DFT results

At the r2SCAN shifted to the HSE06 gap level, MgIn$_{2}$(BO$_{3}$)$_{2}$ (P-1) shows a n(589 nm) at 50° from c of 1.85, a n(589 nm) at 21° from the b axis of 1.94 and an index of refraction at 42° to the a-axis for a wavelength of 589 nm of 2.09.
According to r2SCAN shifted to the HSE06 gap, RbAcW2O8 (C2/m) has a refractive index at 589 nm for light polarized along b of 2.02, a principal refractive index at 589 nm (axis nearly normal to the ab plane) of 2.02 and an index of refraction at 8° to the a-axis for a wavelength of 589 nm of 2.04.
According to r2SCAN+rVV10 shifted to the HSE06 gap, PN$_{4}$H$_{8}$I (P4/nbm) has an ordinary refractive index at 589 nm of 1.73 and a RI at 589 nm (along c) of 1.66.
At the r2SCAN shifted to the HSE06 gap level, NaPuO3 (Pnma) shows a n (E ∥ a, λ = 589 nm) of 2.72, a refractive index at 589 nm for light polarized along b of 2.72 and a RI at 589 nm (along c) of 2.62.
At the r2SCAN+U shifted to the HSE06 gap level, SrCrSn(PO4)3 (R-3) shows an ordinary refractive index at 589 nm of 1.68 and a RI at 589 nm (along c) of 1.70.
According to r2SCAN+rVV10 shifted to the HSE06 gap, C$_{8}$H$_{12}$FN$_{7}$O$_{3}$ (P-1) has a n(589 nm) at 48° from c of 1.48, a n(589 nm) at 51° from c of 1.92 and a n(589 nm) at 28° from the b axis of 1.98.
At the r2SCAN shifted to the HSE06 gap level, ZrTaN3 (Pnma) shows a n (E ∥ a, λ = 589 nm) of 3.73, a refractive index at 589 nm for light polarized along b of 4.24 and a RI at 589 nm (along c) of 3.25.
At the r2SCAN+U shifted to the HSE06 gap level, CaFeAmO$_{4}$ (calcium iron americium oxide) (Cmc2$_{1}$) shows a n (E ∥ a, λ = 589 nm) of 2.16, a refractive index at 589 nm for light polarized along b of 2.28 and a RI at 589 nm (along c) of 2.24.
At the r2SCAN shifted to the HSE06 gap level, La$_{2}$AgBiS$_{5}$ (lanthanum silver bismuth sulfide) (Pnma) shows a n (E ∥ a, λ = 589 nm) of 3.34, a refractive index at 589 nm for light polarized along b of 3.25 and a RI at 589 nm (along c) of 3.18.
At the r2SCAN+rVV10 shifted to the HSE06 gap level, C$_{12}$H$_{10}$Cl$_{2}$NNaO$_{5}$ (P-1) shows a n(589 nm) at 43° from the b axis of 1.55, an index of refraction at 42° to the a-axis for a wavelength of 589 nm of 1.91 and a n(589 nm) at 3° from c of 2.25.
At the r2SCAN+rVV10 shifted to the HSE06 gap level, CsKCuBr4 (P21/m) shows a refractive index at 589 nm for light polarized along b of 1.44, an index of refraction at 37° to the a-axis for a wavelength of 589 nm of 1.98 and a n(589 nm) at 48° from c of 2.09.
According to r2SCAN shifted to the HSE06 gap, CsK2CuO2 (Pnnm) has a n (E ∥ a, λ = 589 nm) of 1.85, a refractive index at 589 nm for light polarized along b of 1.85 and a RI at 589 nm (along c) of 1.83.
At the r2SCAN+U+rVV10 shifted to the HSE06 gap level, Rb$_{2}$Cu$_{2}$MnCl$_{6}$ (rubidium copper manganese chloride) (C2/m) shows a n(589 nm) at 15° from c of 1.80, a refractive index at 589 nm for light polarized along b of 1.83 and an index of refraction at 16° to the a-axis for a wavelength of 589 nm of 1.84.
According to r2SCAN+rVV10 shifted to the HSE06 gap, Rb2MgPaSe4 (P2/m) has a n(589 nm) at 36° from c of 2.19, a refractive index at 589 nm for light polarized along b of 2.31 and an index of refraction at 19° to the a-axis for a wavelength of 589 nm of 2.36.
According to r2SCAN+U shifted to the HSE06 gap, Ag$_{2}$MgMnO$_{4}$ (silver magnesium manganese oxide) (P2/m) has a n(589 nm) at 7° from c of 2.81, a refractive index at 589 nm nearly parallel to a* of 2.91 and a refractive index at 589 nm for light polarized along b of 3.02.
At the r2SCAN+rVV10 shifted to the HSE06 gap level, RbNaPu$_{2}$Br$_{8}$ (rubidium sodium plutonium bromide) (P2/m) shows an index of refraction at 35° to the a-axis for a wavelength of 589 nm of 1.69, a refractive index at 589 nm for light polarized along b of 1.76 and a n(589 nm) at 38° from c of 1.78.
According to r2SCAN shifted to the HSE06 gap, CrMn$_{2}$Si$_{6}$ (chromium manganese silicide) (C222) has a n (E ∥ a, λ = 589 nm) of 4.64, a refractive index at 589 nm for light polarized along b of 3.93 and a RI at 589 nm (along c) of 4.46.
At the r2SCAN shifted to the HSE06 gap + spin-orbit coupling level, Ba$_{4}$BiPO (I4mm) shows an ordinary refractive index at 589 nm of 3.32 and a RI at 589 nm (along c) of 3.52.
According to r2SCAN+rVV10 shifted to the HSE06 gap, Sr$_{5}$P$_{3}$H (P6$_{3}$/mcm) has an ordinary refractive index at 589 nm of 3.13 and a RI at 589 nm (along c) of 3.27.
At the r2SCAN+rVV10 shifted to the HSE06 gap level, C$_{22}$H$_{30}$O$_{6}$S$_{2}$ (P-1) shows a n(589 nm) at 39° from c of 1.61, an index of refraction at 41° to the a-axis for a wavelength of 589 nm of 1.82 and a n(589 nm) at 15° from the b axis of 2.14.
According to r2SCAN+rVV10 shifted to the HSE06 gap, In2SeS (R3m) has an ordinary refractive index at 589 nm of 4.35 and a RI at 589 nm (along c) of 5.29.
According to r2SCAN shifted to the HSE06 gap, Rb$_{2}$Li$_{2}$ZrO$_{4}$ (rubidium lithium zirconium oxide) (C2/m) has a RI at 589 nm (along c) of 1.80, a refractive index at 589 nm for light polarized along b of 1.86 and a refractive index at 589 nm normal to the bc plane of 1.87.
At the r2SCAN shifted to the HSE06 gap level, BaCmF$_{5}$ (C2/c) shows an index of refraction at 39° to the a-axis for a wavelength of 589 nm of 1.57, a n(589 nm) at 42° from c of 1.58 and a refractive index at 589 nm for light polarized along b of 1.58.
According to r2SCAN+rVV10 shifted to the HSE06 gap, CuMgCl$_{4}$ (copper magnesium chloride) (P2$_{1}$/c) has a principal refractive index at 589 nm (axis nearly normal to the ab plane) of 1.89, a refractive index at 589 nm for light polarized along b of 1.92 and an index of refraction at 3° to the a-axis for a wavelength of 589 nm of 1.98.
According to r2SCAN shifted to the HSE06 gap, alpha-Na$_{3}$PO$_{4}$ has an ordinary refractive index at 589 nm of 1.52 and a RI at 589 nm (along c) of 1.53. In the lab, it shows a refractive index of 1.508 (at 589 nm, greatest principal value) and a refractive index of 1.499 (at 589 nm, middle principal value).
At the r2SCAN shifted to the HSE06 gap level, AgCuZrSe$_{3}$ (silver copper zirconium selenide) (Cmcm) shows a n (E ∥ a, λ = 589 nm) of 4.37, a refractive index at 589 nm for light polarized along b of 3.76 and a RI at 589 nm (along c) of 5.01.
At the r2SCAN shifted to the HSE06 gap level, Sr$_{2}$CuUS$_{5}$ (strontium copper uranium sulfide) (Cmc2$_{1}$) shows a n (E ∥ a, λ = 589 nm) of 2.88, a refractive index at 589 nm for light polarized along b of 2.80 and a RI at 589 nm (along c) of 2.51.
At the r2SCAN+rVV10 shifted to the HSE06 gap level, AcTeCl (P4/nmm) shows an ordinary refractive index at 589 nm of 2.80 and a RI at 589 nm (along c) of 2.57.
At the r2SCAN shifted to the HSE06 gap level, Sr$_{3}$BiV$_{3}$O$_{12}$ (strontium bismuth vanadium oxide) (C2/m) shows an index of refraction at 11° to the a-axis for a wavelength of 589 nm of 2.11, a refractive index at 589 nm for light polarized along b of 2.14 and a n(589 nm) at 38° from c of 2.15.
According to r2SCAN shifted to the HSE06 gap, SrTi$_{4}$(PO$_{4}$)$_{6}$ (R-3) has an ordinary refractive index at 589 nm of 1.86 and a RI at 589 nm (along c) of 1.87.
At the r2SCAN+rVV10 shifted to the HSE06 gap level, C$_{15}$H$_{16}$O$_{2}$S (P-1) shows an index of refraction at 15° to the a-axis for a wavelength of 589 nm of 1.60, a n(589 nm) at 35° from the b axis of 2.04 and a n(589 nm) at 40° from c of 2.17.
At the r2SCAN+rVV10 shifted to the HSE06 gap level, KRhH2Cl8 (P-1) shows an index of refraction at 34° to the a-axis for a wavelength of 589 nm of 0.56, a n(589 nm) at 40° from c of 1.31 and a n(589 nm) at 51° from the b axis of 1.61.